First-principles data

## gallium aluminum phosphide (GaAl$_2$P$_3$) [Cc, #9], phosphorus interstitial
r2SCAN with HSE06 band edges results
N$_{unpaired}$ (q = +1): 0.00
N$_{unpaired}$ (q = 0): 1
N$_{unpaired}$ (q = -1): 0.00

## calcium zinc arsenide (CaZn$_2$As$_2$) [P-3m1, #164], cobalt dopant on a zinc site
r2SCAN with HSE06 band edges results
N$_{unpaired}$ (q = 0): 3
N$_{unpaired}$ (q = -1): 2

## double perovskite Sr$_2$InTaO$_6$, strontium vacancy
r2SCAN with HSE06 band edges results
N$_{unpaired}$ (q = +2): 2
N$_{unpaired}$ (q = +1): 1
N$_{unpaired}$ (q = 0): 0.00
N$_{unpaired}$ (q = -1): 1
N$_{unpaired}$ (q = -2): 0.00

## strontium zirconium oxide (Sr$_6$ZrO$_8$) [Fm-3m, #225], aluminum dopant on a zirconium site
r2SCAN with HSE06 band edges results
remark: further charges may be stable
N$_{unpaired}$ (q = 0): 1
N$_{unpaired}$ (q = -1): 0.00